Computed values

MnTiTeO6 [P-31c] / r²SCAN+U / occupation n_3d per Mn atom 5.1 / VBM-referenced center of mass of the occupied Mn 3d partial DOS -1.91 eV / occupation n_3d per Ti atom 1.9 / VBM-referenced center of mass of the occupied Ti 3d partial DOS -3.84 eV / occupation n_5s per Te atom 0.7 / VBM-referenced center of mass of the occupied Te 5s partial DOS -9.95 eV
TiSb [P63/mmc] / r²SCAN / occupation n_3d per Ti atom 3.0 / mean energy of the filled titanium 3d states measured from the Fermi level -1.94 eV / occupation n_5s per Sb atom 1.6 / mean energy of the filled antimony 5s states measured from the Fermi level -9.92 eV / occupation n_5p per Sb atom 3.8 / mean energy of the filled antimony 5p states measured from the Fermi level -3.23 eV
BaPuTi2O6 [P4/mmm] / r²SCAN+U / occupation n_5p per Ba atom 5.9 / mean energy of the filled barium 5p states measured from the Fermi level -13.74 eV / occupation n_6d per Pu atom 1.0 / mean energy of the filled plutonium 6d states measured from the Fermi level -6.06 eV / occupation n_5f per Pu atom 5.3 / mean energy of the filled plutonium 5f states measured from the Fermi level -2.19 eV
W4Mo3 [I4/mmm] / r²SCAN / occupation n_5d per W atom 4.9 / mean energy of the filled tungsten 5d states measured from the Fermi level -3.19 eV / occupation n_4d per Mo atom 5.2 / mean energy of the filled molybdenum 4d states measured from the Fermi level -3.07 eV
CuNiCoSe4 [Imma] / r²SCAN / occupation n_4p per Se atom 4.5 / mean energy of the filled selenium 4p states measured from the Fermi level -3.88 eV
Ca2PdSi2 [C2/m] / r²SCAN / occupation n_4d per Pd atom 9.4 / mean energy of the filled palladium 4d states measured from the Fermi level -3.42 eV / occupation n_3p per Si atom 3.5 / mean energy of the filled silicon 3p states measured from the Fermi level -2.37 eV
NaAlP2O7 (sodium aluminium diphosphate) [P21/c] / r²SCAN / occupation n_3p per Al atom 0.8 / VBM-referenced center of mass of the occupied Al 3p partial DOS -5.52 eV / occupation n_3p per P atom 1.1 / VBM-referenced center of mass of the occupied P 3p partial DOS -5.50 eV / occupation n_2p per O atom 5.1 / VBM-referenced center of mass of the occupied O 2p partial DOS -3.04 eV
ScBC [Immm] / r²SCAN / occupation n_3d per Sc atom 2.0 / mean energy of the filled scandium 3d states measured from the Fermi level -3.20 eV / occupation n_2p per B atom 2.4 / mean energy of the filled boron 2p states measured from the Fermi level -5.89 eV / occupation n_2p per C atom 3.2 / mean energy of the filled carbon 2p states measured from the Fermi level -6.84 eV
Mn2CoSi [Pmmm] / r²SCAN / occupation n_3d per Mn atom 5.8 / mean energy of the filled manganese 3d states measured from the Fermi level -3.06 eV / occupation n_3d per Co atom 7.9 / mean energy of the filled cobalt 3d states measured from the Fermi level -2.65 eV / occupation n_3p per Si atom 3.2 / mean energy of the filled silicon 3p states measured from the Fermi level -4.67 eV
SrHfPt2 [P4/mmm] / r²SCAN / occupation n_5d per Hf atom 3.0 / mean energy of the filled hafnium 5d states measured from the Fermi level -3.42 eV / occupation n_5d per Pt atom 9.1 / mean energy of the filled platinum 5d states measured from the Fermi level -3.51 eV
YNi2IrB [P4/mmm] / r²SCAN / occupation n_2p per B atom 2.8 / mean energy of the filled boron 2p states measured from the Fermi level -4.84 eV
BaAgBi [P63/mmc] / r²SCAN+rVV10 / occupation n_6p per Bi atom 4.6 / mean energy of the filled bismuth 6p states measured from the Fermi level -2.25 eV
Zr3Ru4Al [Pmmm] / r²SCAN / occupation n_4d per Zr atom 2.9 / mean energy of the filled zirconium 4d states measured from the Fermi level -2.75 eV / occupation n_4d per Ru atom 7.4 / mean energy of the filled ruthenium 4d states measured from the Fermi level -2.38 eV / occupation n_3p per Al atom 2.1 / mean energy of the filled aluminum 3p states measured from the Fermi level -3.23 eV
HfMoSn4 [I4/mcm] / r²SCAN / occupation n_5d per Hf atom 2.9 / mean energy of the filled hafnium 5d states measured from the Fermi level -2.51 eV / occupation n_4d per Mo atom 5.5 / mean energy of the filled molybdenum 4d states measured from the Fermi level -1.98 eV / occupation n_5s per Sn atom 1.4 / mean energy of the filled tin 5s states measured from the Fermi level -7.30 eV
Hf3Ru2 [P4/mmm] / r²SCAN / occupation n_5d per Hf atom 2.9 / mean energy of the filled hafnium 5d states measured from the Fermi level -2.41 eV / occupation n_4d per Ru atom 7.4 / mean energy of the filled ruthenium 4d states measured from the Fermi level -2.78 eV
C18H14O [P-1] / r²SCAN+rVV10 / occupation n_2p per C atom 2.8 / VBM-referenced center of mass of the occupied C 2p partial DOS -5.20 eV / occupation n_1s per H atom 0.7 / VBM-referenced center of mass of the occupied H 1s partial DOS -6.06 eV / occupation n_2p per O atom 4.5 / VBM-referenced center of mass of the occupied O 2p partial DOS -4.21 eV
CsSr2Nb3O10 [P4/mmm] / r²SCAN / occupation n_5p per Cs atom 6.0 / VBM-referenced center of mass of the occupied Cs 5p partial DOS -6.32 eV / occupation n_4d per Nb atom 2.6 / VBM-referenced center of mass of the occupied Nb 4d partial DOS -3.51 eV / occupation n_2p per O atom 5.0 / VBM-referenced center of mass of the occupied O 2p partial DOS -2.10 eV
BiRhCl6 [C2] / r²SCAN+rVV10 / occupation n_6s per Bi atom 2.0 / VBM-referenced center of mass of the occupied Bi 6s partial DOS -9.63 eV / occupation n_6p per Bi atom 1.8 / occupation n_4d per Rh atom 7.6 / VBM-referenced center of mass of the occupied Rh 4d partial DOS -2.38 eV / occupation n_3p per Cl atom 5.3
Pr5Co2B6 [R-3m] / r²SCAN / occupation n_5d per Pr atom 2.3 / mean energy of the filled praseodymium 5d states measured from the Fermi level -1.75 eV / occupation n_3d per Co atom 7.8 / mean energy of the filled cobalt 3d states measured from the Fermi level -1.99 eV / occupation n_2p per B atom 2.4 / mean energy of the filled boron 2p states measured from the Fermi level -4.46 eV
ScZrPtCu [F-43m] / r²SCAN / occupation n_3d per Cu atom 9.7 / mean energy of the filled copper 3d states measured from the Fermi level -3.28 eV
Sr2Pt3GaGe4 [P-4m2] / r²SCAN / occupation n_5d per Pt atom 9.1 / mean energy of the filled platinum 5d states measured from the Fermi level -3.69 eV / occupation n_4s per Ga atom 1.2 / mean energy of the filled gallium 4s states measured from the Fermi level -6.64 eV / occupation n_4p per Ga atom 2.2 / mean energy of the filled gallium 4p states measured from the Fermi level -4.24 eV
RbKFeCl4 [P21] / r²SCAN+U+rVV10 / occupation n_3p per Cl atom 5.7 / VBM-referenced center of mass of the occupied Cl 3p partial DOS -2.54 eV
CuAuSn [I4/mmm] / r²SCAN / occupation n_3d per Cu atom 9.8 / mean energy of the filled copper 3d states measured from the Fermi level -2.98 eV / occupation n_5d per Au atom 9.6 / mean energy of the filled gold 5d states measured from the Fermi level -5.26 eV / occupation n_5s per Sn atom 1.7 / mean energy of the filled tin 5s states measured from the Fermi level -7.29 eV
SrRu2Ge3 [Cmcm] / r²SCAN / occupation n_4d per Ru atom 7.6 / mean energy of the filled ruthenium 4d states measured from the Fermi level -2.59 eV / occupation n_4s per Ge atom 1.4 / mean energy of the filled germanium 4s states measured from the Fermi level -9.48 eV / occupation n_4p per Ge atom 2.8 / mean energy of the filled germanium 4p states measured from the Fermi level -3.77 eV